DFT results

- Ba2AuZn (Amm2): DFT (r2SCAN) bare conduction-electron plasma energy Ep 3.22 eV, smallest principal Drude plasma energy ħω_p 2.49 eV, lowest plasmon energy ħω_pl 7.39 eV, −ε′/ε″ (633 nm) 1.1, αs (opaque sample) 38 %, fraction of daylight transmitted by a 10-nm-thick film 51 %
- Nb4SnC2As (P-6m2): DFT (r2SCAN) plasma frequency 4.75 eV, rms band velocity at the Fermi level 5.19 ×10⁵ m/s, product of electrical resistivity ρ and carrier mean free path λ 12.6 ×10⁻¹⁶ Ω m², minimum plasma frequency 3.46 eV, largest intraband plasma frequency 5.28 eV, ρλ product along the best axis 10.3 ×10⁻¹⁶ Ω m²
- PtGeSe (Pca2_1): DFT (r2SCAN) static dielectric constant 24.4
- AgCuHgSnTe4 (I-4): DFT (PBEsol) Hill-averaged shear modulus GH 16.06 GPa, E_VRH 43.36 GPa, elastic constant C11 61.97 GPa, elastic constant C12 41.61 GPa, elastic constant C13 41.61 GPa, elastic constant C33 59.39 GPa
- Dy5Tl3 (P6_3/mcm): DFT (r2SCAN) average Bader charge of Dy 1.23 e, average Bader charge of Tl -2.05 e
- Cu2Cd3Cl8 (C2/m): r²SCAN + SOC valence-band spin-splitting energy 0.00 meV, valence-band spin-splitting strength αv 0.00 eV Å, spin-orbit-induced spin splitting in the conduction band 0.00 meV, conduction-band spin-splitting constant α 0.00 eV Å
- Fr2Cd2Te3 (C2/m): r²SCAN+rVV10 hole effective mass along b 0.42 m_e, hole effective mass along the a axis 3.2 m_e
- GeCl4 (I-42m): HSE06+D3 lowest zone-center optical phonon frequency (negative if imaginary) 45.91 cm^-1
- ordered LiTa0.25Nb0.75O3 (R3): DFT (r2SCAN) E above hull 1 meV/atom, cohesive energy 6.22 eV per atom, crystal density 5.34 g/cm³, ΔHf (incl. SOC) -2.832 eV per atom, cohesive energy with SOC 6.18 eV per atom
- Ta2FeB2 (P4/mbm): DFT (PBEsol) ρ(300 K) 34.0 μΩ cm
- CoSnSi (F-43m): DFT (r2SCAN) B0 139 GPa
- Rh8Au (I4/mmm), -3% equibiaxial strain in (001), other strain components zero: MACE-MPA-0 (machine-learned potential) E(ε) − E(0) 50.84 meV/atom, mean in-plane stress (negative in compression) -20.75 GPa